Sr6Te5Se (space group C2/m) was studied in r2SCAN+D3(BJ)-ATM, where its volume of the conventional unit cell equals 862.6 Å³, its number of formula units Z equals 2 and its volume per atom equals 35.94 Å³.

Within r2SCAN+rVV10, Pb2OF2 (space group P42/mcm) is found to have a volume of the conventional unit cell (Z = 2) of 199.4 Å³ and a volume per atom of 19.94 Å³.

MgCsAs (space group P4/nmm) was studied in r2SCAN+rVV10, where its volume of the unit cell equals 181.3 Å³ and its number of formula units Z equals 2.

GaAu6Ge (space group P-1) was studied in DFT-r2SCAN, where its volume of the unit cell equals 142.6 Å³ and its number of atoms in the cell equals 8.

Within DFT-HSE06, HgZn2YMg (space group I-4m2) is found to have a volume of the conventional unit cell (10 atoms) of 207.8 Å³ and a volume per atom of 20.78 Å³.

AlIn2N3 (space group I-4m2) was studied in PET-MAD-S 1.6 (machine-learned potential), where its cell volume (Z = 2) equals 163.9 Å³ and its volume per atom equals 13.66 Å³.

Within r2SCAN+rVV10, CaCs2Br3Cl (space group Immm) is found to have a cell volume V of 538.4 Å³ and a number of formula units Z of 2.

Sc5Lu6TlO18 (space group P21/c) was studied in DFT-HSE06, where its volume of the unit cell (Z = 2) equals 733.2 Å³.

Within r2SCAN+rVV10, K6O2IBr (space group P4/mmm) is found to have a unit cell volume of 281.0 Å³ and a number of atoms in the cell of 10.

Within PET-OMat-S (machine-learned potential), Mn2CaAs2 (space group P-3m1) (remark: not the ground state) is found to have a cell volume V (5 atoms) of 96.85 Å³ and a volume per atom of 19.37 Å³.

Within PET-OMat-S (machine-learned potential), WZrTe8 (space group P422) is found to have a volume of the conventional unit cell (Z = 1) of 303.5 Å³.

Within DFT-r2SCAN, Ga2InAlN2As2 (space group Pm) is found to have a unit cell volume (8 atoms) of 138.3 Å³ and a volume per atom of 17.28 Å³.